First-principles data

We ran GGA-PBEsol on D022 VAl3 (space group I4/mmm) and found that its unit cell volume (Z = 2) is 115.2 Å³. When Ir3Ge (space group I4/mcm) is calculated with MS1, the unit cell volume is 222.6 Å³, the number of atoms in the cell is 16 and the volume per atom is 13.92 Å³. When WMoO6 (space group P4/mmm) is calculated with GGA-PBE, the volume of the unit cell is 112.7 Å³ and the number of atoms in the cell is 8. We ran r²SCAN on CsSbO$_{3}$ (space group #148) and found that its volume of the unit cell (hexagonal axes) is 600.6 Å³, its number of formula units Z is 6 and its volume per atom is 20.02 Å³. We ran r2SCAN+rVV10 on KPuBr$_{5}$ (space group #15) and found that its unit cell volume is 969.6 Å³, its number of atoms in the cell is 28 and its volume per atom is 34.63 Å³. When SnGe5Si2 (space group R3m) is calculated with GFN1-xTB (tight binding), the conventional cell volume (hexagonal axes) is 591.0 Å³ and the number of atoms in the cell is 24. When FeCo4Al3 (space group Im-3m) is calculated with GGA-PBE, the volume of the unit cell (Z = 2) is 185.1 Å³. We ran optB88-vdW on mullite-type PbAlO(BO$_{3}$) and found that its unit-cell volume (28 atoms) is 326.5 Å³ and its volume per atom is 11.66 Å³. When Ba$_{2}$Cu$_{2}$In (space group #71) is calculated with PET-MAD-S 1.6 (machine-learned potential), the unit-cell volume (10 atoms) is 280.8 Å³ and the volume per atom is 28.08 Å³. When Fe$_{4}$Co$_{3}$Mn (space group #229) is calculated with GGA-PBEsol, the unit cell volume is 176.0 Å³ and the number of formula units Z is 2. When defect chalcopyrite HgGa$_{2}$Se$_{4}$ is calculated with r2SCAN+rVV10, the volume of the unit cell (Z = 2) is 357.0 Å³. When YZn$_{3}$CoO$_{6}$ (space group #160) is calculated with PBE+U, the unit cell volume (hexagonal axes) is 412.2 Å³, the number of formula units Z is 3 and the volume per atom is 12.49 Å³. We ran HSE on SrLuCuSe3 (space group Cmcm) and found that its volume of the conventional unit cell (24 atoms) is 575.5 Å³. We ran HSE on Mg$_{3}$HgS$_{4}$ (space group #121) and found that its unit cell volume is 374.7 Å³, its number of formula units Z is 2 and its volume per atom is 23.42 Å³. When CuBe$_{2}$AlSe$_{4}$ (space group #121) is calculated with r²SCAN, the volume of the unit cell (16 atoms) is 309.8 Å³. When Mg$_{4}$SnSe$_{5}$ (space group #71) is calculated with Hartree-Fock, the unit cell volume (20 atoms) is 473.4 Å³. When SnZrMoS$_{6}$ (space group #156) is calculated with r2SCAN+rVV10, the cell volume V (Z = 1) is 190.5 Å³. We ran SevenNet-0 (machine-learned potential) on Y$_{2}$Re$_{4}$SiGeC$_{2}$ (space group #38) and found that its cell volume V is 319.5 Å³ and its number of atoms in the cell is 20. When NbRe$_{2}$ (space group #139) is calculated with LDA, the cell volume (6 atoms) is 92.61 Å³. We ran GGA-PBEsol on Rh$_{2}$Co$_{2}$Hg$_{2}$AlGa (space group #115) and found that its conventional cell volume is 114.4 Å³, its number of formula units Z is 1 and its volume per atom is 14.30 Å³. When LaRu$_{3}$Ga$_{2}$ (space group #191) is calculated with r²SCAN, the volume of the unit cell is 106.0 Å³ and the number of atoms in the cell is 6. When CoNi$_{3}$Si$_{8}$ (space group #12) is calculated with CHGNet 0.3.0 (machine-learned potential), the cell volume V is 314.4 Å³, the number of atoms in the cell is 24 and the volume per atom is 13.10 Å³. We ran PET-OMAD-S (machine-learned potential) on Ga$_{2}$Te$_{5}$ (space group #87) and found that its cell volume V (Z = 2) is 420.0 Å³ and its volume per atom is 30.00 Å³. When Ga$_{3}$AlBSb$_{5}$ (space group #44) is calculated with PET-OMAD-S (machine-learned potential), the unit cell volume is 524.5 Å³ and the number of atoms in the cell is 20.